At the HSE06+SOC level, holes in ScSnNbO6 [P42nm, #102] shows a highest power factor over relaxation time (300 K) of 5.5 ×10¹⁰ W/(m K² s), a highest power factor over relaxation time (600 K) of 14 ×10¹⁰ W/(m K² s) and a highest power factor over relaxation time (900 K) of 22 ×10¹⁰ W/(m K² s).